r2SCAN+rVV10 run on C18H18O4 (P-1) finished: energy above the convex hull = 203 meV atom⁻¹, cohesive energy = 5.00 eV atom⁻¹, D_calc = 1.40 g/cm³
r²SCAN run on Y4IrAl3 (Pmm2) finished: mean net atomic charge of Y from Bader analysis = 1.50 e, mean net atomic charge of Ir from Bader analysis = -3.08 e, mean net atomic charge of Al from Bader analysis = -0.97 e
r²SCAN run on SrNb3S6 (P6_3/mcm) finished: imaginary part of the interband dielectric function at 0.5 eV = 0.24, imaginary part of the interband dielectric function at 0.75 eV = 0.00, imaginary part of the interband dielectric function at 1 eV = 0.00, imaginary part of the interband dielectric function at 1.25 eV = 0.00, imaginary part of the interband dielectric function at 1.5 eV = 0.03, imaginary part of the interband dielectric function at 2 eV = 3.2
HSE run on BaGa(BO3)F2 (P63/m), Er on Ba's site (remark: 4f levels left out) finished: ε(1+/1−) − Ev = 5.70 eV, Ec − ε(1+/1−) = 1.51 eV
HISS run on ScRuRhGa (F-43m) finished: lowest zone-center optical phonon frequency (negative if imaginary) = 190.0 cm^-1
r²SCAN run on SrPd2P2 (I4/mmm) finished: intensity reflection coefficient at 450 nm = 40 %, intensity reflection coefficient at 550 nm = 39 %, intensity reflection coefficient at 633 nm = 43 %, intensity reflection coefficient at 650 nm = 41 %
r2SCAN+rVV10 shifted to the HSE06 gap run on C28H26N4O6 (P-1) finished: theoretical absorption edge offset above Eg = 0.43 eV, photon energy at which the direct absorption coefficient reaches 10 μm⁻¹ = 3.76 eV, α_dir(589 nm) = 0.00 per μm, photovoltaic efficiency limit of a 0.5 μm film from direct optical transitions = 0.4 %
r²SCAN run on Ni3RhGe2 (Pmc2_1) finished: real relative permittivity (n² − k²) at 633 nm = 1.8, imaginary part of the dielectric constant at a wavelength of 633 nm = 22